Computed values

tetragonal TeMoO6 [P4/mbm]
functional: PBEsol
conventional cell volume (16 atoms): 219.4 Å³
volume per atom: 13.71 Å³

K2CdSbH [P21/m]
functional: LDA
conventional cell volume: 262.6 Å³
number of formula units Z: 2
volume per atom: 26.26 Å³

trigonal BaLa2Se3 [P-3m1]
functional: PBEsol
conventional cell volume: 176.4 Å³
number of formula units Z: 1

cubic Ba2TiSnO6 [Fm-3m]
functional: r²SCAN
conventional cell volume (40 atoms): 537.8 Å³